{"formula": "Mg2PtAuSb2", "sg": "P-4m2, tetragonal", "xc": "PET-OMAD-S (machine-learned potential)", "average linear thermal expansion coefficient at 300 K [×10⁻⁶ K⁻¹]": 11.83, "Grüneisen parameter at 300 K": 1.565, "isobaric heat capacity at 300 K [J/(mol K)]": 145.14, "298.15 K entropy [J/(mol K)]": 224.94}
{"formula": "Co4Pd3Pt2", "sg": "C2/m, monoclinic", "xc": "PBEsol+DMFT", "electronic specific-heat coefficient γ [mJ/(mol K²)]": 236.25}
{"formula": "Sc4Mg3Al", "sg": "R-3m, rhombohedral", "xc": "DFT (r2SCAN)", "energy above the convex hull [meV atom⁻¹]": 7, "E_coh per atom [eV per atom]": 3.27, "DOS at EF [per eV per atom]": 0.90, "Sommerfeld parameter γ from the bare DOS at EF [mJ/(mol K²)]": 16.96, "ρ [g/cc]": 2.63}
{"formula": "TaNiRuZn", "sg": "I-4m2, tetragonal", "xc": "DFT (r2SCAN)", "energy above the convex hull [meV atom⁻¹]": 56, "E_coh per atom [eV per atom]": 5.41, "DOS at EF [per eV per atom]": 0.32, "Sommerfeld parameter γ from the bare DOS at EF [mJ/(mol K²)]": 2.96, "ρ [g/cc]": 12.27, "formation energy with SOC [eV per atom]": -0.316}
{"formula": "ScMgNi", "sg": "Cmcm, orthorhombic", "xc": "DFT (r2SCAN)", "energy above the convex hull [meV atom⁻¹]": 5, "E_coh per atom [eV per atom]": 3.78, "DOS at EF [per eV per atom]": 0.63, "Sommerfeld parameter γ from the bare DOS at EF [mJ/(mol K²)]": 4.44, "ρ [g/cc]": 3.81}
{"formula": "CrMnFe", "sg": "P-3m1, trigonal", "xc": "DFT (r2SCAN)", "energy above the convex hull [meV atom⁻¹]": 104, "E_coh per atom [eV per atom]": 3.69, "DOS at EF [per eV per atom]": 0.97, "Sommerfeld parameter γ from the bare DOS at EF [mJ/(mol K²)]": 6.84, "ρ [g/cc]": 7.15}
{"formula": "Sr6MnIn(BO3)6", "sg": "P-1, triclinic", "xc": "r2SCAN+U", "Cv (T = 50 K) [J/(mol K)]": 93, "Cv (T = 100 K) [J/(mol K)]": 253, "Cv (T = 200 K) [J/(mol K)]": 438, "Cv (T = 298 K) [J/(mol K)]": 541, "Cv (T = 600 K) [J/(mol K)]": 691, "Cv (T = 1000 K) [J/(mol K)]": 752}
{"formula": "(11-20)-oriented TiCo2P2 surface", "sg": "P-3m1, trigonal", "case": "3.6 Å film", "xc": "PBEsol+DMFT", "remark": "doubtful: the result may owe much to the strain of another method's geometry", "electronic specific-heat coefficient γ [mJ/(mol K²)]": 88.95}
{"formula": "TaNbGaC", "sg": "Pm", "xc": "PBEsol+DMFT", "electronic specific-heat coefficient γ [mJ/(mol K²)]": 3.528}
{"formula": "L21 HfNi2Al", "xc": "PBEsol+DMFT", "electronic specific-heat coefficient γ [mJ/(mol K²)]": 7.848, "experiment": "Sommerfeld coefficient 10.848 mJ/(mol K²) (Heusler)"}
{"formula": "Sr2GaAl2", "sg": "C2/m, monoclinic", "xc": "DFT (r2SCAN)", "energy above the convex hull [meV atom⁻¹]": 49, "E_coh per atom [eV per atom]": 3.07, "DOS at EF [per eV per atom]": 0.49, "Sommerfeld parameter γ from the bare DOS at EF [mJ/(mol K²)]": 5.70, "ρ [g/cc]": 3.40}
{"formula": "YMgPt2Ga4", "sg": "Amm2, orthorhombic", "xc": "DFT (r2SCAN)", "energy above the convex hull [meV atom⁻¹]": 15, "E_coh per atom [eV per atom]": 4.38, "DOS at EF [per eV per atom]": 0.32, "Sommerfeld parameter γ from the bare DOS at EF [mJ/(mol K²)]": 6.00, "ρ [g/cc]": 9.16, "formation energy with SOC [eV per atom]": -0.802}
{"formula": "VCoSi", "sg": "P21/m, monoclinic", "xc": "DFT (r2SCAN)", "E_coh per atom [eV per atom]": 5.21, "DOS at EF [per eV per atom]": 0.44, "Sommerfeld parameter γ from the bare DOS at EF [mJ/(mol K²)]": 3.09, "ρ [g/cc]": 6.43}
{"formula": "Nb4NiSi", "sg": "I422, tetragonal", "xc": "DFT (r2SCAN)", "energy above the convex hull [meV atom⁻¹]": 9, "E_coh per atom [eV per atom]": 6.28, "DOS at EF [per eV per atom]": 0.83, "Sommerfeld parameter γ from the bare DOS at EF [mJ/(mol K²)]": 11.64, "ρ [g/cc]": 7.95}
{"formula": "TiCu2Ga5", "sg": "I4/mmm, tetragonal", "xc": "PBEsol+DMFT", "electronic specific-heat coefficient γ [mJ/(mol K²)]": 3.904}
{"formula": "Ni3Sb", "sg": "Pm-3m, cubic", "xc": "PBEsol+DMFT", "electronic specific-heat coefficient γ [mJ/(mol K²)]": 15.936}
{"formula": "LaAgBiSb", "sg": "P4/nmm, tetragonal", "xc": "r2SCAN+rVV10", "energy above the convex hull [meV atom⁻¹]": 0.0, "E_coh per atom [eV per atom]": 3.99, "DOS at EF [per eV per atom]": 0.23, "Sommerfeld parameter γ from the bare DOS at EF [mJ/(mol K²)]": 2.16, "ρ [g/cc]": 8.77, "formation energy with SOC [eV per atom]": -0.806}
{"formula": "CaOs4Si2", "sg": "Cmmm, orthorhombic", "xc": "DFT (r2SCAN)", "energy above the convex hull [meV atom⁻¹]": 0.0, "E_coh per atom [eV per atom]": 6.71, "DOS at EF [per eV per atom]": 0.16, "Sommerfeld parameter γ from the bare DOS at EF [mJ/(mol K²)]": 2.66, "ρ [g/cc]": 12.81, "formation energy with SOC [eV per atom]": -0.431}
{"formula": "Ni8Sn", "sg": "I4/mmm", "case": "+1.5% biaxial strain in the (001) plane", "xc": "PBEsol+DMFT", "electronic specific-heat coefficient γ [mJ/(mol K²)]": 83.034}
{"formula": "NiPd4Zn", "sg": "P4/mmm", "xc": "DFT (r2SCAN)", "energy above the convex hull [meV atom⁻¹]": 16, "E_coh per atom [eV per atom]": 3.99, "DOS at EF [per eV per atom]": 0.56, "Sommerfeld parameter γ from the bare DOS at EF [mJ/(mol K²)]": 7.92, "ρ [g/cc]": 10.92}
{"formula": "Ba3CuIn", "sg": "C2/m, monoclinic", "xc": "DFT (r2SCAN)", "energy above the convex hull [meV atom⁻¹]": 85, "E_coh per atom [eV per atom]": 2.68, "DOS at EF [per eV per atom]": 0.71, "Sommerfeld parameter γ from the bare DOS at EF [mJ/(mol K²)]": 8.30, "ρ [g/cc]": 4.54}
{"formula": "Ba4La2RuSbO12", "sg": "C2/m, monoclinic", "xc": "DFT (r2SCAN)", "S_vib at 50 K [J/(mol K)]": 60, "S_vib at 100 K [J/(mol K)]": 178, "S_vib at 200 K [J/(mol K)]": 384, "S_vib at 298 K [J/(mol K)]": 538, "S_vib at 600 K [J/(mol K)]": 854, "S_vib at 1000 K [J/(mol K)]": 1100}
{"formula": "BaLa4In5", "sg": "P4/mmm, tetragonal", "xc": "DFT (r2SCAN)", "energy above the convex hull [meV atom⁻¹]": 32, "E_coh per atom [eV per atom]": 3.59, "DOS at EF [per eV per atom]": 0.55, "Sommerfeld parameter γ from the bare DOS at EF [mJ/(mol K²)]": 13.1, "ρ [g/cc]": 6.49}
{"formula": "Sr6Ag2Al", "sg": "Fmmm, orthorhombic", "xc": "DFT (r2SCAN)", "energy above the convex hull [meV atom⁻¹]": 40, "E_coh per atom [eV per atom]": 2.38, "DOS at EF [per eV per atom]": 0.69, "Sommerfeld parameter γ from the bare DOS at EF [mJ/(mol K²)]": 14.58, "ρ [g/cc]": 3.70}